DFT results

Compound  Symmetry  Theory  E_coh with spin-orbit coupling [eV per atom]
Cu2 Hf1 Mn1 S4  I-42m, No. 121  r2SCAN meta-GGA  4.58
H6 Na4 Os1  R-3c, No. 167  r2SCAN meta-GGA  2.70
post-perovskite CaPtO3  -  r2SCAN meta-GGA  4.96
Fe1 N2 W1  P63/mmc, No. 194  r2SCAN meta-GGA  5.83
Li3 O4 Os1  P2/c, No. 13  r2SCAN meta-GGA  4.78